First-principles data

As2 Pd1 Se3 Y6 (C2/m)
functional: r²SCAN
elastic modulus c11: 151 GPa
elastic modulus c12: 33.8 GPa
elastic modulus c13: 35.6 GPa
elastic modulus c22: 138 GPa
elastic modulus c23: 67.6 GPa
elastic modulus c33: 131 GPa